Calculated properties

compound & method & remark & result \\
\hline
ZrSiSe/ML MoSi2N4 contact & r2SCAN+rVV10 & - & work of separation without relaxation 0.305 J m-2; vertical separation dz at the interface 3.336 Å; work function Φ of the contact 4.902 eV; E_vac(with sheet) − E_vac(without sheet) -0.079 eV \\
Ti(10-10)/ML MoTe2 contact & r2SCAN+rVV10 & the sheet didn't stay whole & work of separation without relaxation 2.10 J m-2; vertical separation dz at the interface 2.15 Å; work function Φ of the contact 3.97 eV; E_vac(with sheet) − E_vac(without sheet) 0.376 eV \\
monolayer BiOBr on VSe2 & r2SCAN+rVV10 & - & work of separation without relaxation 0.231 J m-2; vertical separation dz at the interface 3.44 Å; work function Φ of the contact 5.221 eV; E_vac(with sheet) − E_vac(without sheet) -0.078 eV \\
RuO2(110)/ML GaS contact & r2SCAN+rVV10 & - & work of separation without relaxation 0.345 J m-2; vertical separation dz at the interface 2.43 Å; work function Φ of the contact 5.48 eV; E_vac(with sheet) − E_vac(without sheet) -0.0794 eV \\
Ag(110)/ML WSSe (Se side down) contact & r2SCAN+rVV10 & - & work of separation without relaxation 0.668 J m-2; vertical separation dz at the interface 2.66 Å; work function Φ of the contact 4.16 eV; E_vac(with sheet) − E_vac(without sheet) 0.470 eV \\
monolayer MoTe2 on Y(0001) & r2SCAN+rVV10 & - & work of separation without relaxation 1.760 J m-2; vertical separation dz at the interface 2.647 Å; work function Φ of the contact 3.316 eV; E_vac(with sheet) − E_vac(without sheet) 1.064 eV \\
Pt(110)/ML Bi2Te3 contact & r2SCAN+rVV10 & the sheet didn't stay whole & work of separation without relaxation 3.49 J m-2; vertical separation dz at the interface 1.58 Å; work function Φ of the contact 5.59 eV; E_vac(with sheet) − E_vac(without sheet) -0.844 eV \\
IrTe2/ML PtS2 contact & r2SCAN+rVV10 & - & work of separation without relaxation 0.342 J m-2; vertical separation dz at the interface 3.12 Å; work function Φ of the contact 5.127 eV \\
Ta(100)/ML PtSe2 contact & r2SCAN+rVV10 & the sheet didn't stay whole & work of separation without relaxation 4.58 J m-2; vertical separation dz at the interface 1.91 Å; work function Φ of the contact 3.96 eV; E_vac(with sheet) − E_vac(without sheet) 1.27 eV \\
IrO2(110)/ML phosphorene contact & r2SCAN+rVV10 & the sheet didn't stay whole & work of separation without relaxation 2.29 J m-2; vertical separation dz at the interface 1.37 Å; work function Φ of the contact 6.00 eV; E_vac(with sheet) − E_vac(without sheet) -1.62 eV \\
AuAl2(111)/ML SnO contact & r2SCAN+rVV10 & the sheet didn't stay whole & work of separation without relaxation 0.916 J m-2; vertical separation dz at the interface 2.588 Å; work function Φ of the contact 4.473 eV \\
WSi2(110)/ML Bi2Te3 contact & r2SCAN+rVV10 & - & work of separation without relaxation 1.34 J m-2; vertical separation dz at the interface 2.73 Å; work function Φ of the contact 4.33 eV; E_vac(with sheet) − E_vac(without sheet) 0.0663 eV \\